Calculated properties

BaMgO2 (space group No. 152) by r2SCAN+D3(BJ) → E_f -2.86 eV/atom
SrPtGa (space group No. 198) by BEEF-vdW → E_f -0.83 eV/atom
Y3PdNiCuIn3 (space group P-6) by hybrid DFT (HSE06) → E_f -0.71 eV/atom
titanium (space group No. 69) by DFT (r2SCAN) → E_f 0.07 eV/atom
Ca4TeSBr2 (space group P2/m) by PBEsol+D3(BJ) (remark: doubtful: it includes the strain energy of another functional's geometry) → E_f -1.80 eV/atom
CaGeO3 perovskite (space group Pnma) by r2SCAN+rVV10 → E_f -2.55 eV/atom [experiment: CaGeO3 (triclinic, P-1): formation enthalpy -1285.3 kJ/mol (298 K)]
TiZn2 Laves phase, no spin by DFT (r2SCAN) → E_f -0.21 eV/atom
HfZr2NbN4 (space group No. 156) by r2SCAN+SOC → E_f -1.71 eV/atom
Sc6FeAs2 (space group P-62m) by DFT (r2SCAN) → E_f -0.74 eV/atom
Pd6Au3Ga (space group No. 11) by DFT (r2SCAN) → E_f -0.26 eV/atom
Li2ZnSnSe4 (space group No. 82) by r2SCAN+rVV10 → E_f -0.94 eV/atom
Sr2InRuO6 (space group No. 225) by DFT (r2SCAN) → E_f -2.19 eV/atom